Calculated properties

Task: estimate the DD-r2SCANH result for K3PS3 (R3m).
Answer: calculated band gap 4.7 eV

Task: estimate the r²SCAN result for SrSc2O (R-3m).
Answer: calculated band gap 0.0 eV

Task: estimate the revM11 result for SeTe2 (P6_3mc, no. 186) (+3% strain along [0001], no Poisson relaxation).
Answer: calculated band gap 4.4 eV

Task: estimate the HSE result for Bi2CaCs2Yb (P-4m2, no. 115).
Answer: calculated band gap 1.5 eV

Measurements on CuGe2P3 (phase not stated) find a band gap of 0.9 eV (298 K).
Q: What does HSE give for CuGe2P3 (Cc, no. 9)?
A: The calculated band gap is 0.7 eV.

Task: estimate the HSE result for GePuSe4Tl2 (P2/m, no. 10).
Answer: calculated band gap 0.3 eV

Task: estimate the HSE result for Al6As3GaSb4 (R3m, no. 160).
Answer: calculated band gap 1.0 eV

Q: What does HSE give for Br3Ir (C2/m, no. 12)?
A: The calculated band gap is 2.8 eV.

Q: What does HSE give for CdRuCl6 (C2/m)?
A: The calculated band gap is 2.0 eV.

Q: What does rVV10 give for YPSe4 (P-1) (at 1 GPa)?
A: The calculated band gap is 0.8 eV.

Q: What does GFN1-xTB (tight binding) give for CoS4Ti2 (C2/m, no. 12) (at p = 2 GPa) (remark: doubtful: it relaxed to a cell whose proportions differ from the given one's by over 8%)?
A: The calculated band gap is 0.0 eV.

Q: What does HSE give for As2Mg (I4_122, no. 98)?
A: The calculated band gap is 1.5 eV.

Q: What does r2SCAN+rVV10 give for Ca4As3 (Pbam)?
A: The calculated band gap is 0.8 eV.

Task: estimate the r2SCAN+D3(BJ) result for O3PdRa (P6_3mc, no. 186).
Answer: calculated band gap 1.8 eV

Task: estimate the DD-RSH-CAM result for Nb2MoO8 (Cmm2) (at 5 GPa).
Answer: calculated band gap 3.2 eV

Task: estimate the HSE result for La2CrPd3As4 (P-4m2).
Answer: calculated band gap 0.0 eV